First-principles data

r2SCAN+rVV10 predicts that Ti0.63La0.37O1.81 glass (remark: a learned potential made the glass) has a harmonic vibrational heat capacity per unit mass at 500 K of 0.567 J/g·K and a harmonic vibrational heat capacity per unit mass at 600 K of 0.586 J/g·K.
r²SCAN gives monoclinic C3 Nb2 Ti2 (C2/m, No. 12) an elastic constant C11 of 383 GPa, an elastic constant C12 of 110 GPa, an elastic constant C13 of 154 GPa, an elastic constant C22 of 428 GPa, an elastic constant C23 of 111 GPa and an elastic constant C33 of 449 GPa.
r²SCAN predicts that monoclinic Au11 Cu1 La1 (C2/m, No. 12) has a L* of 82, an a* value of 2, a colour coordinate b* of 10 and a CIELAB chroma C* of 10.
r2SCAN+U gives monoclinic CuGeO3 (copper metagermanate) (P21/c, No. 14) a bulk modulus of 181 GPa. In the lab, CuGeO3 (orthorhombic, Pmma) shows a bulk modulus of 39.5 GPa (hydrostatic pressure medium, high-pressure X-ray diffraction).